r2SCAN+rVV10 gives Pb3Te2S (No. 71) a unit cell volume of 377.5 Å³ and a number of formula units Z of 2.

HSE06 gives wurtzite indium(III) nitride (No. 186) a unit cell volume (4 atoms) of 61.80 Å³.